Computed values

## hexagonal Cr2AlC(0001)/cubic MgAl2O4(111) interface
r²SCAN+rVV10 results
remark: this method failed a lab check: work of separation
ideal work of separation (W_sep): 2.91 J/m²

## cubic CoGa(110)/tetragonal LaCuOSe(100) interface
r²SCAN+rVV10 results
remark: this method failed a lab check: work of separation
ideal work of separation (W_sep): 1.35 J/m²

## rhombohedral Bi(0001)/L21 Co2FeAl(111) interface
r²SCAN+rVV10 results
ideal work of separation (W_sep): 1.78 J/m²
minimum atom–atom distance between film and substrate: 2.62 Å
Φ(Bi) − Φ(Co2FeAl): 0.22 eV

## CsCl-type TmTl(110)/orthorhombic TiSi(001) interface, coincidence cell 2
r²SCAN+rVV10 results
ideal work of separation (W_sep): 2.11 J/m²
minimum atom–atom distance between film and substrate: 2.73 Å
Φ(TmTl) − Φ(TiSi): -0.134 eV

## cubic Rb3AuO(110)/cubic Ge(110) interface
r²SCAN+rVV10 results
ideal work of separation (W_sep): 0.494 J/m²
minimum atom–atom distance between film and substrate: 2.58 Å

## cubic ZrN(100)/cubic Rb2PtCl6(100) interface
r²SCAN+rVV10 results
remark: this method failed a lab check: work of separation
ideal work of separation (W_sep): 0.504 J/m²

## trigonal Ag2F(10-10)/tetragonal InGaP2(100) [zincblende (110)] interface
r²SCAN+rVV10 results
remark: this method failed a lab check: work of separation
ideal work of separation (W_sep): 1.59 J/m²

## hexagonal Co(10-10)/tetragonal AlInAs2(100) [zincblende (110)] interface, coincidence cell 2
r²SCAN+rVV10 results
remark: this method failed a lab check: work of separation
ideal work of separation (W_sep): 2.10 J/m²

## tetragonal Ni3P(110)/trigonal Ag2BaS2(10-11) interface, coincidence cell 2
r²SCAN+rVV10 results
remark: this method failed a lab check: work of separation
ideal work of separation (W_sep): 1.03 J/m²

## tetragonal BaSe3(001)/C-type Lu2O3(100) interface
r²SCAN+rVV10 results
ideal work of separation (W_sep): 0.98 J/m²
minimum atom–atom distance between film and substrate: 1.82 Å
interface dipole: 0.65 eV

## F-43m GaN(110) on Cmc21 Sr2Nb2O7(010)
r²SCAN+rVV10 results
ideal work of separation (W_sep): 0.804 J/m²
minimum atom–atom distance between film and substrate: 1.98 Å
interface dipole: 0.452 eV

## trigonal CaI2(0001)/orthorhombic BaI2(001) interface
r²SCAN+rVV10 results
ideal work of separation (W_sep): 0.149 J/m²
minimum atom–atom distance between film and substrate: 3.72 Å
interface dipole: -0.265 eV

## Fm-3m Li2Te(111) on F-43m InP(111)A, fit 3
r²SCAN+rVV10 results
ideal work of separation (W_sep): 0.683 J/m²
minimum atom–atom distance between film and substrate: 2.47 Å
interface dipole: -0.704 eV

## cubic CaO(100)/orthorhombic Ca2SiO4(100) interface
r²SCAN+rVV10 results
ideal work of separation (W_sep): 0.988 J/m²
minimum atom–atom distance between film and substrate: 2.20 Å
interface dipole: 0.689 eV

## CsCl-type NdCd(100)/orthorhombic Ag3Sn(001) interface
r²SCAN+rVV10 results
ideal work of separation (W_sep): 2.31 J/m²
minimum atom–atom distance between film and substrate: 2.98 Å
Φ(NdCd) − Φ(Ag3Sn): -1.43 eV

## bcc Li(111)/NaCl-type ThGe(100) interface, coincidence cell 2
r²SCAN+rVV10 results
ideal work of separation (W_sep): 1.43 J/m²
minimum atom–atom distance between film and substrate: 2.68 Å
Φ(Li) − Φ(ThGe): -0.967 eV

## face-centered cubic Ag(110)/monoclinic Ta2Se3(10-1) interface
r²SCAN+rVV10 results
ideal work of separation (W_sep): 0.882 J/m²
minimum atom–atom distance between film and substrate: 2.67 Å
Φ(Ag) − Φ(Ta2Se3): -0.304 eV

## cubic SrF2(111)/cubic YN(100) interface
r²SCAN+rVV10 results
ideal work of separation (W_sep): 0.76 J/m²
minimum atom–atom distance between film and substrate: 2.39 Å
interface dipole: -0.49 eV

## I4/mmm In(001) on P4/nmm LaOBr(001)
r²SCAN+rVV10 results
remark: this method failed a lab check: work of separation
ideal work of separation (W_sep): 0.238 J/m²

## orthorhombic LaRh(010)/cubic TaN(100) interface
r²SCAN+rVV10 results
ideal work of separation (W_sep): 1.48 J/m²
minimum atom–atom distance between film and substrate: 2.06 Å
Φ(LaRh) − Φ(TaN): -0.38 eV

## hexagonal Mg(0001)/hexagonal Hf(0001) interface
r²SCAN+rVV10 results
ideal work of separation (W_sep): 2.71 J/m²
minimum atom–atom distance between film and substrate: 3.18 Å
Φ(Mg) − Φ(Hf): -0.746 eV

## tetragonal ZrAl3(001)/cubic BaSnO3(100) interface
r²SCAN+rVV10 results
remark: this method failed a lab check: work of separation
ideal work of separation (W_sep): 3.07 J/m²

## fluorite-type RaF2(111)/cubic Si(110) interface, coincidence cell 3
r²SCAN+rVV10 results
ideal work of separation (W_sep): 0.586 J/m²
minimum atom–atom distance between film and substrate: 1.67 Å
interface dipole: -0.568 eV

## P63/mmc Co(0001) on R-3c GaF3(0001)
r²SCAN+rVV10 results
remark: this method failed a lab check: work of separation
ideal work of separation (W_sep): 1.14 J/m²